With r²SCAN, we obtain for tetragonal Ba2CaRuS6 (barium calcium ruthenium sulfide) (I4/m, no. 87) a unit cell volume of 480.0 Å³ and a number of formula units Z of 2.

With GGA-PBEsol, we obtain for rhombohedral BaPd4O8 (barium palladium oxide) (R-3m, no. 166) a unit cell volume (hexagonal axes) of 611.9 Å³, a number of formula units Z of 3 and a volume per atom of 15.69 Å³.

Calculations on tetragonal Au2Ni6La4SiGe7 (I-42m, no. 121) with GGA-PBEsol yield a conventional cell volume of 693.7 Å³, a number of atoms in the cell of 40 and a volume per atom of 17.34 Å³.

Calculations on trigonal BaTaNbO6 (barium tantalum niobium oxide) (P312, no. 149) with r²SCAN yield a cell volume V of 140.8 Å³ and a number of formula units Z of 1.

With r²SCAN, we obtain for orthorhombic Ga2Zn3IrNi6C (Pmmm, no. 47) a unit cell volume of 151.2 Å³ and a number of formula units Z of 1.

Calculations on rhombohedral Bi3Te2 (bismuth telluride) (R-3m, no. 166) with r2SCAN+rVV10 yield a unit-cell volume (hexagonal axes) of 512.7 Å³ and a number of formula units Z of 3.

Calculations on Bi2SbSe5 (C2/m) with r2SCAN+rVV10 yield a cell volume V of 928.3 Å³, a number of atoms in the cell of 32 and a volume per atom of 29.01 Å³.

Calculations on rhombohedral In3Se (indium selenide) (R-3m, no. 166) with PET-OMAD-S (machine-learned potential) yield a cell volume V (hexagonal axes) of 311.4 Å³, a number of formula units Z of 3 and a volume per atom of 25.95 Å³.

With r²SCAN, we obtain for hexagonal NaSrPt6B2 (sodium strontium platinum boride) (P6/mmm, no. 191) a unit cell volume of 153.6 Å³, a number of atoms in the cell of 10 and a volume per atom of 15.36 Å³.

Calculations on Zr5OsTe3 (C2/m) with r²SCAN yield a unit cell volume of 866.5 Å³ and a number of atoms in the cell of 36.

With r2SCAN+rVV10, we obtain for monoclinic TaNCl2 (C2/m, no. 12) a cell volume V of 375.2 Å³ and a number of formula units Z of 4.

With r²SCAN, we obtain for tetragonal intermetallic Mn2FeZn (I-4m2, no. 119) a cell volume (8 atoms) of 105.0 Å³ and a volume per atom of 13.13 Å³.

Calculations on orthorhombic YVO3 (yttrium vanadium oxide) (Pnma, no. 62) with r²SCAN yield a unit-cell volume of 224.4 Å³ and a number of atoms in the cell of 20.

Calculations on orthorhombic intermetallic LaThAu2 (Amm2, no. 38) with r²SCAN yield a cell volume (Z = 2) of 216.5 Å³ and a volume per atom of 27.06 Å³.

Calculations on CoMnSnF6 (R3) with HSE yield a volume of the conventional unit cell (hexagonal axes) of 420.9 Å³ and a number of atoms in the cell of 27.

With MACE-MPA-0 (machine-learned potential), we obtain for monoclinic FeCSi (C2/m, no. 12) (remark: not the ground state; doubtful: it relaxed to a cell whose proportions differ from the given one's by over 8%) a unit cell volume of 111.7 Å³, a number of atoms in the cell of 12 and a volume per atom of 9.307 Å³.